Electrons in orthorhombic Y2W3O12 (Pbcn) was studied in HSE06, where its Seebeck coefficient at room temperature and a carrier concentration of 1e+18 cm⁻³ equals -598 uV/K, its Seebeck coefficient at room temperature and a carrier concentration of 1e+19 cm⁻³ equals -400 uV/K and its Seebeck coefficient at room temperature and a carrier concentration of 1e+20 cm⁻³ equals -203 uV/K.
Free carriers (electrons) in Zr2TiSe6 (C2/m) was studied in HSE06 with spin–orbit coupling, where its Seebeck coefficient at room temperature and a carrier concentration of 1e+18 cm⁻³ equals -572 uV/K, its Seebeck coefficient at room temperature and a carrier concentration of 1e+19 cm⁻³ equals -375 uV/K, its Seebeck coefficient at room temperature and a carrier concentration of 1e+20 cm⁻³ equals -190 uV/K and its Seebeck coefficient at room temperature and a carrier concentration of 1e+21 cm⁻³ equals -67 uV/K.
Within HSE06 with spin–orbit coupling, free carriers (electrons) in cubic perovskite RbPbCl3 (Pm-3m) is found to have a Seebeck coefficient at room temperature and a carrier concentration of 1e+18 cm⁻³ of -283 uV/K, a Seebeck coefficient at room temperature and a carrier concentration of 1e+19 cm⁻³ of -115 uV/K and a Seebeck coefficient at room temperature and a carrier concentration of 1e+20 cm⁻³ of -34 uV/K.
Holes in SrAg2SnSe2S2 (C2) was studied in HSE06 with spin–orbit coupling, where its Seebeck coefficient at room temperature and a carrier concentration of 1e+18 cm⁻³ equals 380 uV/K, its Seebeck coefficient at room temperature and a carrier concentration of 1e+19 cm⁻³ equals 192 uV/K and its Seebeck coefficient at room temperature and a carrier concentration of 1e+20 cm⁻³ equals 59 uV/K.
Within HSE06 with spin–orbit coupling, p-type carriers in K2MgB4N4H20 (I41/a) (remark: The holes are so heavy that they may hop rather than move in bands, which the calculation assumes) is found to have a Seebeck coefficient at room temperature and a carrier concentration of 1e+18 cm⁻³ of 748 uV/K, a Seebeck coefficient at room temperature and a carrier concentration of 1e+19 cm⁻³ of 549 uV/K, a Seebeck coefficient at room temperature and a carrier concentration of 1e+20 cm⁻³ of 350 uV/K and a Seebeck coefficient at room temperature and a carrier concentration of 1e+21 cm⁻³ of 149 uV/K.
Holes in Mg5Pd10Si16 (F-43m) was studied in HSE06 with spin–orbit coupling, where its Seebeck coefficient at room temperature and a carrier concentration of 1e+18 cm⁻³ equals -77 uV/K, its Seebeck coefficient at room temperature and a carrier concentration of 1e+19 cm⁻³ equals -77 uV/K, its Seebeck coefficient at room temperature and a carrier concentration of 1e+20 cm⁻³ equals -76 uV/K and its Seebeck coefficient at room temperature and a carrier concentration of 1e+21 cm⁻³ equals 50 uV/K.
Free carriers (electrons) in Ba2ZnAs2 (Ibam) was studied in r2SCAN with spin–orbit coupling (remark: The undoped crystal's own electrons and holes change the coefficient by 10 μV/K or more up to 10¹⁹ per cm³ at 900 K, and the second set's often at heavier doping and lower temperature too. Those values hang on the gap, and on giving electrons and holes the same relaxation time. r2SCAN usually makes a gap too narrow. HSE06 gives these bands a gap of 1.11 eV), where its Seebeck coefficient at room temperature and a carrier concentration of 1e+18 cm⁻³ equals -431 uV/K, its Seebeck coefficient at room temperature and a carrier concentration of 1e+19 cm⁻³ equals -240 uV/K, its Seebeck coefficient at room temperature and a carrier concentration of 1e+20 cm⁻³ equals -103 uV/K and its Seebeck coefficient at room temperature and a carrier concentration of 1e+21 cm⁻³ equals -58 uV/K.
Holes in Cu3NbTe3S (R3m) was studied in HSE06 with spin–orbit coupling, where its Seebeck coefficient at room temperature and a carrier concentration of 1e+18 cm⁻³ equals 378 uV/K, its Seebeck coefficient at room temperature and a carrier concentration of 1e+19 cm⁻³ equals 188 uV/K and its Seebeck coefficient at room temperature and a carrier concentration of 1e+20 cm⁻³ equals 58 uV/K.
P-type carriers in Zn(IO3)2 (P21) was studied in r2SCAN with spin–orbit coupling, where its Seebeck coefficient at room temperature and a carrier concentration of 1e+18 cm⁻³ equals 725 uV/K, its Seebeck coefficient at room temperature and a carrier concentration of 1e+19 cm⁻³ equals 527 uV/K, its Seebeck coefficient at room temperature and a carrier concentration of 1e+20 cm⁻³ equals 329 uV/K and its Seebeck coefficient at room temperature and a carrier concentration of 1e+21 cm⁻³ equals 135 uV/K.
Within r2SCAN with spin–orbit coupling, electrons in RbAuF6 (R-3) (remark: The electrons are so heavy that they may hop rather than move in bands, which the calculation assumes) is found to have a Seebeck coefficient at room temperature and a carrier concentration of 1e+18 cm⁻³ of -847 uV/K, a Seebeck coefficient at room temperature and a carrier concentration of 1e+19 cm⁻³ of -648 uV/K, a Seebeck coefficient at room temperature and a carrier concentration of 1e+20 cm⁻³ of -450 uV/K and a Seebeck coefficient at room temperature and a carrier concentration of 1e+21 cm⁻³ of -251 uV/K.
P-type carriers in minrecordite (CaZn(CO3)2) was studied in HSE06 with spin–orbit coupling, where its Seebeck coefficient at room temperature and a carrier concentration of 1e+18 cm⁻³ equals 743 uV/K, its Seebeck coefficient at room temperature and a carrier concentration of 1e+19 cm⁻³ equals 545 uV/K, its Seebeck coefficient at room temperature and a carrier concentration of 1e+20 cm⁻³ equals 348 uV/K and its Seebeck coefficient at room temperature and a carrier concentration of 1e+21 cm⁻³ equals 163 uV/K.
Electrons in Ba2SrAl2As4 (C2/m) was studied in HSE06 with spin–orbit coupling, where its Seebeck coefficient at room temperature and a carrier concentration of 1e+18 cm⁻³ equals -394 uV/K, its Seebeck coefficient at room temperature and a carrier concentration of 1e+19 cm⁻³ equals -206 uV/K and its Seebeck coefficient at room temperature and a carrier concentration of 1e+20 cm⁻³ equals -70 uV/K.